First-principles data

formula  symmetry  case  method  median heat-carrier speed in the least thermally conductive direction [km/s]  median relaxation time of heat-carrying phonons along the lowest-κ direction [ps]
ZnB2O4  C2/c  T/K = 300  r2SCAN meta-GGA  2.5  5.7
YScS3 (yttrium scandium sulfide)  Pnma  T/K = 600  r2SCAN meta-GGA  1.6  1.3